Simulation summary

SrZnF4 (space group I4_1/amd); a learned potential, on slabs that it relaxed and DFT didn't; area-weighted surface energy of the Wulff shape (MLIP-relaxed slabs, no DFT relaxation): 0.47 J/m^2; surface area share of the dominant form in the equilibrium morphology (slabs relaxed by ML potential, not DFT): 64 %; equilibrium morphology flatness from MLFF-optimised slabs without DFT re-optimisation: 1; Wulff shape elongation (MLIP-relaxed slabs, no DFT relaxation): 1.7; Wulff shape sphericity (MLIP-relaxed slabs, no DFT relaxation): 0.86
CuTaF6 (space group P312); a learned potential, on slabs that it relaxed and DFT didn't; area-weighted surface energy of the Wulff shape (MLIP-relaxed slabs, no DFT relaxation): 0.15 J/m^2; surface area share of the dominant form in the equilibrium morphology (slabs relaxed by ML potential, not DFT): 60 %; equilibrium morphology flatness from MLFF-optimised slabs without DFT re-optimisation: 1.04; Wulff shape elongation (MLIP-relaxed slabs, no DFT relaxation): 1; Wulff shape sphericity (MLIP-relaxed slabs, no DFT relaxation): 0.91